{"compound": "TiSiO4", "space_group": "P21", "method": "SevenNet-0 (machine-learned potential)", "volume of the conventional unit cell [Å³]": 448.0, "number of formula units Z": 4}
{"compound": "Ag10Zn2AsP", "space_group": "I4/mmm", "method": "HSE12s", "volume of the conventional unit cell [Å³]": 516.8, "number of formula units Z": 2, "volume per atom [Å³]": 18.46}
{"compound": "BiPb", "space_group": "#166", "method": "PET-OMAD-S (machine-learned potential)", "unit-cell volume (hexagonal axes) [Å³]": 196.5, "number of atoms in the cell": 6}
{"compound": "SeICl", "space_group": "#1", "method": "DFT-LDA", "remark": "doubtful: it relaxed to a cell whose proportions differ from the given one's by over 8%", "unit cell volume (Z = 2) [Å³]": 202.0}
{"compound": "BaMg3Al2Ge2O10F2", "space_group": "#5", "method": "HSE", "volume of the conventional unit cell [Å³]": 515.6, "number of formula units Z": 2}
{"compound": "Si2Te", "space_group": "#63", "method": "rev-vdW-DF2", "cell volume V (Z = 4) [Å³]": 309.6, "volume per atom [Å³]": 25.80}
{"compound": "YMnScAlO6", "space_group": "#157", "method": "r²SCAN", "volume of the conventional unit cell (Z = 3) [Å³]": 337.5}
{"compound": "InSb2S4Cl", "space_group": "C2/m", "method": "r²SCAN", "unit cell volume (32 atoms) [Å³]": 807.7}
{"compound": "La3AlO5", "space_group": "#123", "method": "r²SCAN", "cell volume V [Å³]": 124.2, "number of atoms in the cell": 9}
{"compound": "In2Sn2Te5", "space_group": "#12", "method": "r²SCAN+rVV10", "conventional cell volume (18 atoms) [Å³]": 646.2}
{"compound": "LiLaCdSb2", "space_group": "#47", "method": "GGA-PBEsol", "unit cell volume (5 atoms) [Å³]": 126.2}
{"compound": "Li2As3", "space_group": "#12", "method": "SevenNet-l3i5 (machine-learned potential)", "volume of the conventional unit cell (20 atoms) [Å³]": 453.2}